Simulation summary

According to BEEF-vdW, hexagonal Mn5Si3 (space group No. 193) has a volume of the unit cell of 199.7 Å³ and a number of formula units Z of 2. According to PET-OMAD-S+D3(BJ) (machine-learned potential), dry ice (CO2) has a volume of the unit cell of 176.0 Å³, a number of formula units Z of 4 and a volume per atom of 14.67 Å³. At the DFT (r2SCAN) level, K2TlPdF6 (space group No. 12) shows a volume of the unit cell of 353.6 Å³ and a number of atoms in the cell of 20. At the r2SCAN+rVV10 level, C17H13N3O (space group P-1) shows a volume of the unit cell (Z = 2) of 657.6 Å³.